formula  symmetry  method  remark  mean electron effective mass [electron masses]
Ti2PS10  #18  r²SCAN+rVV10  -  1.70
Ga2GeS4  Cccm  r2SCAN  -  0.62
Au2HgSiS3Se  Cm  r²SCAN+D3(BJ)-ATM  doubtful: it relaxed to a cell whose proportions differ from the given one's by over 8%  0.34
MgGa2Cl8  #15  r²SCAN+rVV10  -  0.57
InMnF3  #40  r²SCAN+rVV10  not the ground state; doubtful: it relaxed to a cell whose proportions differ from the given one's by over 8%  0.57
La4Ni3O8  #139  r²SCAN+U  -  3.30
CoHfCl6  #15  r²SCAN+U+rVV10  -  14.00
KHCl2  #166  PBEsol  -  0.51
BaGdAuSe2S  #63  r²SCAN+rVV10  -  0.90
ordered Mg0.25Hg0.5Zn0.25S  #160  WC  -  0.09
ordered Sn0.5Si0.5HfO4  #71  HSE06  -  0.41
Ba3GeO4  #31  r2SCAN  -  1.30
AgAu(CN)4  P2/c  r2SCAN  -  1.60
InAsS4  #82  r²SCAN+rVV10  -  0.87
HgSnS  #31  PBEsol  doubtful: the gap is so narrow that the bands may be inverted  0.25
LiZrIrSn  #216  r2SCAN  -  0.53
LaCsSeTe  R3m  AM05  -  0.55
CoPtF6  #148  r²SCAN+U  -  3.70
Ba2NpMoO6  #12  r²SCAN+U  -  4.30
CO2  P42/mnm  sX-LDA  -  0.68
AcBr3  P63/m  r²SCAN+rVV10  -  0.77
Sc3YGaN5  #44  PBEsol  doubtful  0.25
monoclinic double perovskite Sr2LuTaO6  -  r2SCAN  -  0.92
SrSn3O4  #190  r2SCAN  -  0.62
Cs2Ca2InCl7  #139  r²SCAN+rVV10  -  1.20
ordered Hf0.5Ti0.5NBr  #25  r²SCAN+rVV10  -  0.54
YF3  #194  r2SCAN  -  3.20
ZnGeAs2  #115  HSE06 + spin-orbit coupling  -  0.14
C12H18N6O  C2/c  r²SCAN+rVV10  -  9.20
C4H2CdN2O2  #15  r²SCAN+rVV10  -  10.00
Cs3La2ErTe6  #12  r²SCAN+rVV10  -  0.54
In5Se5Br  #31  r²SCAN+rVV10  -  0.47